Calculated properties

1. Na2ZnSe2 (I-42d): r²SCAN mean time between polar phonon emissions by a hot electron 9.7 fs, rate of energy dissipation of a hot electron by POP scattering 1.483 eV/ps, hot-electron mass 0.222 m₀, Pekar factor 1/ε∞ − 1/ε_0 for hot-carrier cooling 0.1320